First-principles data

rhombohedral manganese nickel titanium oxide (MnNiTi2O6) (R3); PBEsol (remark: not the ground state); unit-cell volume (hexagonal axes, 30 atoms) 304.7 Å³
Sr4Au5Ge2 (P2/m); r2SCAN; unit-cell volume 283.9 Å³; number of formula units Z 1
trigonal Sn2PtS3Se3 (P3m1); r²SCAN+D3(BJ); unit-cell volume (9 atoms) 207.0 Å³
L10 TiRh; MS2; unit-cell volume (2 atoms) 29.24 Å³
RaW3O10 (P21/c); r²SCANh; unit-cell volume 808.1 Å³; number of formula units Z 4
LiMg2Hf2TaN6 (Fddd); PBEsol; unit-cell volume 1026 Å³; number of atoms in the cell 96
monoclinic CsC2O2 (C2/m); OFR2; unit-cell volume 362.0 Å³; number of atoms in the cell 20; volume per atom 18.10 Å³
monoclinic ordered AlP0.5Sb0.5 (Cm); PET-MAD-S 1.6 (machine-learned potential); unit-cell volume (16 atoms) 394.1 Å³